Computed values

B1 ScS was studied in GGA-PBEsol, where its magnetic moment equals 0.00 μB per formula unit.